Calculated properties

[GAM] Ni2CuAl3 in Cmmm: conventional cell volume (12 atoms) = 149.5 Å³, volume per atom = 12.45 Å³
[BLYP] V₃Mo₅ in #123: conventional cell volume (8 atoms) = 123.2 Å³
[SevenNet-l3i5 (machine-learned potential)] InGaBi₂ in #137: conventional cell volume = 241.7 Å³, number of formula units Z = 2
[PET-MAD-S 1.6 (machine-learned potential)] orthorhombic perovskite LaInO₃: conventional cell volume = 280.8 Å³, number of atoms in the cell = 20
[r²SCAN+rVV10] AcCl₃ in #176: conventional cell volume = 228.8 Å³, number of atoms in the cell = 8
[r²SCAN+U] V₂O₃F in #38: conventional cell volume (Z = 2) = 125.5 Å³
[DFT (PBE)] AlB2-type WB₂: conventional cell volume = 26.72 Å³, number of atoms in the cell = 3, volume per atom = 8.908 Å³
[DFT (LDA)] ordered Cs₀.₅Na₀.₅MgAs in #99: conventional cell volume = 163.1 Å³, number of atoms in the cell = 6, volume per atom = 27.18 Å³
[hybrid DFT (HSE06)] calcite-type CdCO₃: conventional cell volume (hexagonal axes, 30 atoms) = 348.6 Å³, volume per atom = 11.62 Å³
[r²SCAN+rVV10] 4H-SnS₂ in #186: conventional cell volume (Z = 2) = 138.4 Å³, volume per atom = 23.07 Å³
[DFT (PBEsol)] Ti₅Co in #194: conventional cell volume = 185.6 Å³, number of formula units Z = 2, volume per atom = 15.47 Å³
[DFT (PBEsol)] CdZnS2 in R3m: conventional cell volume (hexagonal axes, 12 atoms) = 262.7 Å³
[SCAN] TaRe2Ga in P4/mmm: conventional cell volume = 59.69 Å³, number of formula units Z = 1
[DFT (r2SCAN)] ordered LaNi₂Ga₁.₅Al₀.₅ in #115: conventional cell volume = 173.8 Å³, number of atoms in the cell = 10
[DFT (PBE)] InGaAlP₃ in #156: conventional cell volume (6 atoms) = 135.9 Å³, volume per atom = 22.64 Å³
[DFT (r2SCAN)] Zn2InGaO5 in P63/mmc: conventional cell volume = 211.0 Å³, number of formula units Z = 2